Simulation summary

CaMgGe [F-43m]
functional: LDA
unit cell volume (12 atoms): 289.3 Å³
volume per atom: 24.10 Å³

Hf9Ni5Ge8 [Immm]
functional: GGA-PBE
unit cell volume: 728.6 Å³
number of formula units Z: 2
volume per atom: 16.56 Å³

B8 aluminum arsenide
functional: GFN1-xTB (tight binding)
remark: doubtful: it relaxed to a cell whose proportions differ from the given one's by over 8%
unit cell volume: 66.98 Å³
number of atoms in the cell: 4

ZrHfMo [P3m1]
functional: WC
unit cell volume (Z = 1): 57.43 Å³

Al5P2AsBi2 [C2]
functional: optPBE-vdW
unit cell volume (20 atoms): 515.2 Å³

LaThRu2 [Pm-3m]
functional: r2SCAN+rVV10
unit cell volume (Z = 4): 355.0 Å³

HfTaAl [P6_3/mmc]
functional: r²SCAN
unit cell volume: 109.1 Å³
number of atoms in the cell: 6

Cd2Hg2ZnTe5 [R3m]
functional: LDA
unit cell volume (hexagonal axes): 972.9 Å³
number of atoms in the cell: 30
volume per atom: 32.43 Å³

In2Al5BN8 [P3m1]
functional: MACE-MPA-0 (machine-learned potential)
unit cell volume (16 atoms): 181.5 Å³
volume per atom: 11.34 Å³

FePd3 [R-3m]
functional: SevenNet-l3i5 (machine-learned potential)
unit cell volume (hexagonal axes, Z = 3): 177.8 Å³
volume per atom: 14.81 Å³

V2(BO3)(CO3) [R32]
functional: r²SCAN
unit cell volume (hexagonal axes): 280.2 Å³
number of atoms in the cell: 30

fcc tantalum
functional: EAM (force field)
unit cell volume: 70.97 Å³
number of atoms in the cell: 4

PdIn4Br4 [P-43m]
functional: optB86b-vdW
unit cell volume (Z = 1): 281.2 Å³

NiSi3P [P-3m1]
functional: r²SCAN
unit cell volume: 169.4 Å³
number of formula units Z: 2

MgSnS2 [P4mm]
functional: rev-vdW-DF2
remark: doubtful
unit cell volume: 98.19 Å³
number of atoms in the cell: 4

Hf3Si3N8 [C2]
functional: GGA-PBEsol
unit cell volume (28 atoms): 322.5 Å³
volume per atom: 11.52 Å³

Y8RhAg2 [C2/m]
functional: r²SCAN
unit cell volume: 598.8 Å³
number of formula units Z: 2

Zr2MoIn [P4/mmm]
functional: r²SCAN
unit cell volume (4 atoms): 81.88 Å³

YZr2 [R-3m]
functional: rSCAN
unit cell volume (hexagonal axes): 235.0 Å³
number of atoms in the cell: 9

Sr2AuCoSi2 [P-4m2]
functional: r²SCAN
remark: not the ground state
unit cell volume (Z = 1): 142.0 Å³

Zr5C2N3 [C2/m]
functional: SevenNet-0 (machine-learned potential)
unit cell volume: 253.7 Å³
number of formula units Z: 2

hexagonal close-packed lead
functional: N12
unit cell volume (2 atoms): 60.77 Å³
volume per atom: 30.38 Å³

K2TlGaSe6 [Cm]
functional: B1WC
unit cell volume: 564.6 Å³
number of formula units Z: 2

Be2Br3I [Cm]
functional: PBEsol+D3(BJ)
unit cell volume (12 atoms): 316.2 Å³

Sr7Ga4TiTa4O24 [P1]
functional: r²SCAN
unit cell volume (Z = 1): 492.8 Å³

Ag2Al [Cmmm]
functional: r²SCAN
unit cell volume (Z = 4): 197.4 Å³

ferrous pyrophosphate (Fe2P2O7) [C2/m]
functional: CHGNet 0.3.0 (machine-learned potential)
remark: doubtful: it relaxed to a cell whose proportions differ from the given one's by over 8%
unit cell volume: 252.1 Å³
number of formula units Z: 2

NbAu6Ag [C2/m]
functional: optPBE-vdW
unit cell volume: 289.3 Å³
number of atoms in the cell: 16

AlGaSnBi2 [I-4m2]
functional: AM05
unit cell volume: 258.2 Å³
number of formula units Z: 2
volume per atom: 25.82 Å³

TcRu2RhB6 [P3m1]
functional: r²SCAN
unit cell volume: 94.20 Å³
number of formula units Z: 1

In3AlP4 [R-3m]
functional: PET-OMat-S (machine-learned potential)
unit cell volume (hexagonal axes): 476.4 Å³
number of formula units Z: 3

InBN2 [Cm]
functional: rVV10
unit cell volume (Z = 8): 368.0 Å³